LaRuGe (P4/nmm, No. 129) by r²SCAN => rms displacement along one axis at 298 K (La) 0.092 Å, rms displacement along one axis at 298 K (Ru) 0.084 Å, rms displacement along one axis at 298 K (Ge) 0.088 Å
CaLaZn10 (Pmmm, No. 47) by r²SCAN => quadrupole coupling size (La) 5.26 MHz, highest NQR line (La) 1.04 MHz